| Crystal | Symmetry | Theory | Result |
|---|---|---|---|
| La3AgSnSe7 | P6_3 | r2SCAN meta-GGA | rms deviation of lanthanum atoms from their equilibrium positions along one axis at 0 K 3.8 pm; rms deviation of lanthanum atoms from their equilibrium positions along one axis at 300 K 9.6 pm |
| Ni17Rh2O20 | P1 | r2SCAN+U | bulk modulus K 203 GPa |